First-principles data

According to r2SCAN+rVV10, Ti2GaN(10-10) (P63/mmc) with an In(101) (I4/mmm) overlayer has a work of separation of 1.44 J/m², a shortest distance across of 2.52 Å and a contact potential of -0.0977 eV.
According to r2SCAN+rVV10, Ag(100) (Fm-3m) with a LaS(100) (Fm-3m) overlayer has a work of separation of 1.31 J/m², a shortest distance across of 3.41 Å and a contact potential of -2.25 eV.
At the r2SCAN+rVV10 level, CuGaS2(101) (I-42d) with an InF3(01-12) (R-3c) overlayer shows a work of separation of 0.782 J/m², a shortest distance across of 1.90 Å and an interface dipole of -1.01 eV.
At the r2SCAN+rVV10 level, the Nb2C(0001) (anti-CdI2 structure)/Ca(001) interface shows a work of separation of 2.07 J/m², a work of adhesion (at most twice the metal's surface energy) of 1.10 J/m², a contact angle of 0 degrees and a spacing of 2.84 Å.
At the r2SCAN+rVV10 level, the LaOBr(001) (matlockite structure)/Sr(111) interface (remark: this method failed a lab check: a work of adhesion's change between two substrates) shows a work of separation of 0.33 J/m², a work of adhesion (at most twice the metal's surface energy) of 0.33 J/m² and a contact angle of 103 degrees.
According to r2SCAN+rVV10, Pm-3m KMgF3(100) on Fm-3m Li2O(111) has a work of separation of 0.793 J/m², a shortest distance across of 1.91 Å and an interface dipole of 0.937 eV.
At the r2SCAN+rVV10 level, Mg3Nb6O11(11-20) (P-3m1) with a GaP(110) (F-43m) overlayer shows a work of separation of 0.943 J/m², a shortest distance across of 1.95 Å and an interface dipole of 1.17 eV.
At the r2SCAN+rVV10 level, LaCu2(0001) (P6/mmm) with a DyH2(111) (Fm-3m) overlayer shows a work of separation of 1.91 J/m², a shortest distance across of 1.70 Å and a contact potential of -1.41 eV.